| Crystal | Symmetry | Method | VB spin splitting [meV] | Valence-band linear Rashba/Dresselhaus spin-splitting coefficient [eV Å] | Spin splitting ΔCB [meV] | Spin-splitting coefficient αCB [eV Å] |
|---|---|---|---|---|---|---|
| monoclinic SrCrThN₄ | P2₁/m | r2SCAN + SOC | 0.00 | 0.00 | 0.00 | 0.00 |
| monoclinic Sn(SO₄)₂ | P2₁/c | r2SCAN + SOC | 0.00 | 0.00 | 0.00 | 0.00 |